First-principles data

compound  symmetry  theory  result
WHf$_{3}$O$_{8}$  P2/m  PET-OMat-S (machine-learned potential)  unit cell volume (Z = 1) 151.6 Å³
Sc$_{11}$Ir$_{4}$  Fm$\bar{3}$m  DFT-r2SCAN  unit cell volume (120 atoms) 2380 Å³; volume per atom 19.83 Å³
TiNbGe$_{4}$  F222  MACE-MPA-0 (machine-learned potential)  conventional cell volume 389.9 Å³; number of atoms in the cell 24
RbKPb2I6  P4/mmm  DFT-PBE  volume of the conventional unit cell 526.0 Å³; number of formula units Z 1
Heusler MnCo$_{2}$Sb  -  OFR2  unit cell volume 209.7 Å³; number of formula units Z 4; volume per atom 13.11 Å³
Au$_{2}$SnBi  Pmmn  r2SCAN+SOC  volume of the conventional unit cell (Z = 2) 194.4 Å³
AlAsSiSe  P3m1  r2SCAN+D4  cell volume 96.32 Å³; number of atoms in the cell 4
SnGeC$_{14}$  Imm2  PET-MAD-S 1.6 (machine-learned potential)  conventional cell volume (32 atoms) 246.3 Å³
CsErGeTe3  P21/m  r2SCAN+rVV10  unit cell volume 452.4 Å³; number of formula units Z 2
BaSrCa$_{2}$Li  P4/mmm  PET-OMat-S (machine-learned potential)  conventional cell volume 235.1 Å³; number of formula units Z 1
In$_{2}$CuMnS$_{4}$  Amm2  MACE-MPA-0 (machine-learned potential)  unit cell volume (Z = 2) 370.1 Å³
RbAgS  P63/mmc  DFT-PBEsol  conventional cell volume 156.7 Å³; number of atoms in the cell 6
Zn$_{4}$SSe$_{3}$  P$\bar{6}$m2  PET-OMat-S (machine-learned potential)  cell volume V 193.2 Å³; number of formula units Z 1; volume per atom 24.14 Å³
Y$_{3}$Cu$_{2}$Au  P4/mmm  DFT-PBEsol  conventional cell volume (6 atoms) 125.4 Å³; volume per atom 20.89 Å³
Sn$_{2}$Hg$_{2}$SeTe$_{3}$  P3m1  r2SCAN+rVV10  unit cell volume 300.1 Å³; number of formula units Z 1; volume per atom 37.51 Å³
SrPdPt$_{3}$Ag  R3m  DFT-PBEsol  cell volume V (hexagonal axes) 324.1 Å³; number of formula units Z 3
Ta3Ti3In2  I4mm  r2SCAN+SOC  cell volume 294.0 Å³; number of atoms in the cell 16
corundum-type dititanium trioxide  R$\bar{3}$c  DFT-HSE06  volume of the conventional unit cell (hexagonal axes, 30 atoms) 315.9 Å³
Fe3CoPdNi  Amm2  DFT-PBEsol  unit-cell volume (12 atoms) 139.5 Å³
Zn$_{2}$CoTeO$_{6}$  R3  r2SCAN+U  unit cell volume (hexagonal axes, Z = 3) 323.4 Å³
LiHF2  R-3m  PBEsol+D3(BJ)  unit cell volume (hexagonal axes) 101.0 Å³; number of formula units Z 3
Rh2PtCoAl4  R-3m  PET-OMat-S (machine-learned potential)  unit cell volume (hexagonal axes) 321.9 Å³; number of atoms in the cell 24
Tl$_{2}$ZnICl$_{3}$  P2$_{1}$  PET-OMAD-S (machine-learned potential)  cell volume V 434.2 Å³; number of atoms in the cell 14
GaAlP$_{2}$  P3m1  DFT-PBE  volume of the conventional unit cell 83.49 Å³; number of atoms in the cell 4
alpha-calcium zinc phosphate  -  DFT-r2SCAN  cell volume (26 atoms) 328.9 Å³; volume per atom 12.65 Å³
molybdenum  I4/mmm  DFT-HSE06  volume of the unit cell (2 atoms) 31.43 Å³
RbCuSe  Cmcm  r2SCAN+rVV10  volume of the conventional unit cell (Z = 4) 381.1 Å³; volume per atom 31.76 Å³
La4Fe2Sn5  P-1  DFT-r2SCAN  cell volume (Z = 1) 300.9 Å³
RhSbO4  Cmmm  MS-PBEl  unit cell volume (Z = 2) 136.9 Å³
Mo$_{5}$Os$_{4}$Ir$_{15}$  C2/m  DFT-r2SCAN  unit-cell volume 1376 Å³; number of atoms in the cell 96
HgIr2S4  Fd-3m  DFT-r2SCAN  conventional cell volume 1075 Å³; number of atoms in the cell 56
BeCdSi2Sb4  I-4  DFT-HSE06  cell volume V (16 atoms) 435.2 Å³